Calculated properties

Formula, Symmetry, Functional, DMC cohesive energy [eV atom⁻¹]
tetragonal ZnBeTe₂, I4̄2d, diffusion Monte Carlo on cohesion (with LDA's fixed nodes), 2.87
trigonal Be₄As₂S, P3m1, diffusion Monte Carlo on cohesion (with LDA's fixed nodes), 3.57